First-principles data

La2S2Se (Immm) was studied in TASK, where its directionally averaged hole effective mass (harmonic mean) equals 0.718 m₀.
SrMgO2 (P3_121, no. 152) was studied in GGA-PBEsol, where its directionally averaged hole effective mass (harmonic mean) equals 3.229 m₀, its G_Hill equals 38.94 GPa, its Hill-averaged Young's modulus equals 102.4 GPa, its stiffness matrix element C11 equals 154.0 GPa and its stiffness matrix element C12 equals 78.91 GPa.
Within AK13, Ca2MgO3 (P-3m1, no. 164) is found to have a directionally averaged hole effective mass (harmonic mean) of 1.172 m₀.
WMoSe2S2 (P1, no. 1) was studied in r2SCAN+rVV10, where its directionally averaged hole effective mass (harmonic mean) equals 0.823 m₀ and its ΔH_mix relative to WMoSe4 (Cm) and WMoS4 (Cm) equals -1.075 meV/atom.
Within LDA, CaZn3Te4 (P-4m2, no. 115) is found to have a directionally averaged hole effective mass (harmonic mean) of 0.693 m₀.
Within GAM, RbTlSc2Te4 (P-6m2) is found to have a directionally averaged hole effective mass (harmonic mean) of 0.445 m₀, a G_Hill of 14.80 GPa, a Hill-averaged Young's modulus of 37.55 GPa, a stiffness matrix element C11 of 47.31 GPa and a stiffness matrix element C12 of 17.14 GPa.
ZrTi2Pt3Si3 (P3m1) was studied in LDA, where its directionally averaged hole effective mass (harmonic mean) equals 0.672 m₀.
Within GGA-PBEsol, CsAuTeSe2 (C2/c) is found to have a directionally averaged hole effective mass (harmonic mean) of 0.419 m₀, a G_Hill of 8.09 GPa, a Hill-averaged Young's modulus of 21.01 GPa, a Poisson's ratio from the Hill-averaged bulk and shear moduli of 0.299 and a polycrystalline longitudinal elastic wave velocity vl of 2.095 km s⁻¹.